V6CuCo [Pm-3] / BEEF-vdW / conventional cell volume (8 atoms): 102.8 Å³
SiGe3O8 [P3m1] / r2SCAN+D3(BJ) / conventional cell volume: 235.3 Å³ / number of formula units Z: 1 / volume per atom: 19.60 Å³
ordered In0.5Ga0.5P0.5Sb0.5 [Cc] / HSE06 / conventional cell volume (16 atoms): 431.2 Å³
In3Ga2P4Sb [Cm] / SevenNet-l3i5+D3(BJ) (machine-learned potential) / conventional cell volume: 501.2 Å³ / number of atoms in the cell: 20 / volume per atom: 25.06 Å³
Nb2WMo2 [C2/m] / PBE / conventional cell volume (10 atoms): 167.1 Å³
NiRh2Te2 [Ibam] / r2SCAN / conventional cell volume: 347.4 Å³ / number of atoms in the cell: 20 / volume per atom: 17.37 Å³
Cr-Mn-Al compound Cr2Mn3Al [P4/mmm] / r2SCAN / conventional cell volume (Z = 1): 67.14 Å³
LiSiF5 [C2/c] / r2SCAN+rVV10 / conventional cell volume (28 atoms): 290.1 Å³ / volume per atom: 10.36 Å³